Computed values

[r²SCAN] monoclinic BaMo₂TeO₉: powder SHG coefficient = 3.28 pm/V, maximum SHG coefficient d for parallel pump and harmonic polarizations = 5.51 pm/V, nonlinear optical Miller delta δ_M = 0.088 pm/V
[r²SCAN] Ba₃ZnTiWO₉ (P6₃mc): powder SHG coefficient = 1.10 pm/V, maximum SHG coefficient d for parallel pump and harmonic polarizations = 1.94 pm/V, nonlinear optical Miller delta δ_M = 0.029 pm/V
[r²SCAN] γ-Ag₃SI: powder SHG coefficient = 18.3 pm/V, maximum SHG coefficient d for parallel pump and harmonic polarizations = 31.6 pm/V, nonlinear optical Miller delta δ_M = 0.071 pm/V
[r²SCAN] ScGaMoO₆ (P4₂nm): powder SHG coefficient = 6.89 pm/V, maximum SHG coefficient d for parallel pump and harmonic polarizations = 8.55 pm/V, nonlinear optical Miller delta δ_M = 0.067 pm/V
[r²SCAN] Na₂ZnGeO₄ (Pc): powder SHG coefficient = 0.39 pm/V, maximum SHG coefficient d for parallel pump and harmonic polarizations = 0.77 pm/V, nonlinear optical Miller delta δ_M = 0.059 pm/V
[r²SCAN] LiInRh₄O₈ (F4̄3m): powder SHG coefficient = 14.4 pm/V, maximum SHG coefficient d for parallel pump and harmonic polarizations = 19.6 pm/V, refractive index = 2.694, nonlinear optical Miller delta δ_M = 0.059 pm/V
[r²SCAN] Y₂CrO₆ (I4̄2m): powder SHG coefficient = 0.09 pm/V, maximum SHG coefficient d for parallel pump and harmonic polarizations = 0.13 pm/V, nonlinear optical Miller delta δ_M = 0.003 pm/V
[r²SCAN] Ag₂SiS₃ (Cc): powder SHG coefficient = 12.8 pm/V, maximum SHG coefficient d for parallel pump and harmonic polarizations = 21.4 pm/V, nonlinear optical Miller delta δ_M = 0.090 pm/V